Simulation summary

| formula | space group | method | remark | result |
|---|---|---|---|---|
| Ag2CuCl6 (silver copper chloride) | P2_1/c | r²SCAN+U+rVV10 | - | magnetic moment 1.00 μB per formula unit |
| KMn3AsSe2 | Immm | r²SCAN+rVV10 | - | total magnetic moment 0.00 μB per formula unit |
| GeTaS4 | C2/m | r²SCAN+rVV10 | - | magnetic moment per formula unit 0.00 μB |
| LiV3O2F6 | P2_1/c | DFT (r2SCAN) | another spin order may be lower | total magnetic moment 6.0 μB/formula unit |
| Li5TcO5 (lithium technetium oxide) | C2/m | DFT (r2SCAN) | - | magnetic moment 0.00 μB per formula unit |
| Sr2RuCdO6 (strontium ruthenium cadmium oxide) | C2/m | hybrid DFT (HSE06) | - | total spin moment per formula unit 2.0 μB |
| PO2Cl3 | Pc | r²SCAN+D4 | - | magnetic moment 0.00 μB per formula unit |
| KNa3Ni4F12 | Pm | PBE+U | - | total magnetic moment per formula unit 0.00 Bohr magnetons |
| Ba3P14 (barium phosphide) | P2_1/c | r²SCAN+rVV10 | - | magnetic moment 0.00 μB per formula unit |
| BaMnNiAs2 (barium manganese nickel arsenide) | P4/nmm | DFT-PBE | - | net magnetic moment 0.00 μB per formula unit |
| marcasite-type ruthenium ditelluride | Pnnm | DFT (r2SCAN) | - | total spin moment 0.00 μB/formula unit |
| Mn-Al-Ga compound Mn2Al3Ga3 | P2/m | DFT-PBEsol | another spin order may be lower | net moment per formula unit 3.53 μB |
| bismuth(III) oxide (Bi2O3) | Cm | DFT (r2SCAN) | - | magnetic moment 0.00 μB per formula unit |
| LiFeScS3 (lithium iron scandium sulfide) | R3c | r²SCAN+rVV10 | - | net magnetic moment 0.00 μB per formula unit |
| Cd-Mn-Pd compound Cd4MnPd5 | P4/mmm | MS-B86bl | not the ground state | magnetic moment 4.50 μB per formula unit |
| Fe-Co-Cu compound Fe8Co2Cu | C2/m | DFT (r2SCAN) | - | total magnetic moment per formula unit 25.32 Bohr magnetons |